First-principles data

BEEF-vdW predicts that In2Bi2Se5 [P-3m1] (-3% biaxial strain in the (0001) plane) has a lowest optical phonon frequency at Γ (imaginary shown as negative) of -63.79 cm^-1.
GGA-PBEsol predicts that Cu3Au-type Mn3Ge (+1.2% uniaxial strain along [001]) has a lowest optical phonon frequency at Γ (imaginary shown as negative) of 183.4 cm^-1.
r²SCAN predicts that LiYS2 [I41/amd] has a lowest optical phonon frequency at Γ (imaginary shown as negative) of 108.3 cm^-1, an ε_∞ (isotropic average) of 5.439, a directionally averaged long-wavelength refractive index of 2.332 and a birefringence Δn (n_e − n_o) of -0.046.
HSE predicts that YPd2Al [P63/mmc] (+3.38% shear strain between [11-20] and [1-100]) has a lowest optical phonon frequency at Γ (imaginary shown as negative) of 72.65 cm^-1.
PET-OMat-S (machine-learned potential) predicts that CuCo5Ge3 [P63/mcm] has a lowest optical phonon frequency at Γ (imaginary shown as negative) of 19.18 cm^-1.
GGA-PBEsol predicts that MgTe [P42/mnm] has a lowest optical phonon frequency at Γ (imaginary shown as negative) of 12.54 cm^-1.
HSE predicts that Ca2YS3 [P-3m1] (+1.5% uniaxial strain along [0001]) has a lowest optical phonon frequency at Γ (imaginary shown as negative) of 116.9 cm^-1.
PET-OMat-S (machine-learned potential) gives NiAu2CuSn2 [Immm] (+0.75% uniaxial strain along [001]) a lowest optical phonon frequency at Γ (imaginary shown as negative) of 50.18 cm^-1.
GGA-PBEsol gives FrCs3Br4 [Cmmm] (-1.5% biaxial strain in the (010) plane) a lowest optical phonon frequency at Γ (imaginary shown as negative) of 22.32 cm^-1, an ε_∞ (isotropic average) of 2.724 and a directionally averaged long-wavelength refractive index of 1.651.
rev-vdW-DF2 predicts that TaNbCSe2 [P3m1] has a lowest optical phonon frequency at Γ (imaginary shown as negative) of 104.2 cm^-1.
PET-MAD-S 1.6 (machine-learned potential) predicts that Be3Zn5S7Se [P3m1] has a lowest optical phonon frequency at Γ (imaginary shown as negative) of 37.13 cm^-1, a directionally averaged lattice thermal conductivity κ_L at room temperature of 13.36 W/mK, a κ_L perpendicular to c at room temperature of 15.53 W/mK, a phonon thermal conductivity along the c-axis at room temperature of 9.010 W/mK and a Tr(κ_L)/3 at room temperature with zero isotopic mass variance of 14.04 W/mK.
HSE06+D3 gives MgGeO3 [P21/m] (+3.6% biaxial strain in the (001) plane) a lowest optical phonon frequency at Γ (imaginary shown as negative) of 88.76 cm^-1.